First-principles data

1. lanthanum tin chloride La7SnCl12 (space group R-3): r2SCAN+rVV10 Fermi-level DOS including spin-orbit effects 0.09 per eV per atom
2. cesium vanadium fluoride Cs2VF6 (space group Cmcm): r2SCAN+U V/N 18.3 Å³/atom
3. Pt12Zn3Ga intermetallic (space group P4/mmm): r2SCAN V/N 14.8 Å³/atom
4. K2Al2Sb3 (space group P21/c): HSE06 theoretical min. direct gap 1.71 eV, theoretical band-gap energy (incl. SOC) 1.33 eV, theoretical minimum direct band gap with spin-orbit coupling 1.57 eV
5. titanium vanadium oxide Ti3VO5 (space group Cm): r2SCAN modulus of elasticity in shear 84 GPa, elastic modulus (E) 220 GPa
6. SrLaCuTe2Se (space group Cmcm): r2SCAN+rVV10 electric field gradient (EFG) Vzz at strontium nuclei -2.27 ×10²¹ V/m², quadrupole asymmetry parameter for strontium 0.80, Sr quadrupolar coupling constant CQ (absolute value) 16.7 MHz, highest Sr NQR frequency 2.64 MHz, electric field gradient (EFG) Vzz at lanthanum nuclei -3.23 ×10²¹ V/m², quadrupole asymmetry parameter for lanthanum 0.06
7. mercury beryllium fluoride HgBeF4 (space group Ama2): derived from HSE06, and from the study of self-trapping (r2SCAN, with the carrier's self-interaction removed), with any spin-orbit correction theoretical band gap (including any spin-orbit correction) minus the self-trapped hole level depth 1.65 eV
8. BaCaNi intermetallic (space group P2_1/m), uniaxial strain ∥ [100]: +1%: SevenNet-0 (machine-learned potential) (remark: doubtful: it relaxed to a cell whose proportions differ from the given one's by over 8%) V/N 34.5 Å³/atom